FeRhCo₂(100) surface (I4̄m2, No. 119) (slab thickness = 7.2 Å) was studied in PBEsol, where its density of states within about 0.2 eV of the Fermi energy equals 1.368 states/eV per atom, its spin polarization near the Fermi level equals -38.95 % and its largest single-site spin moment (m_max) equals 2.959 μ_B.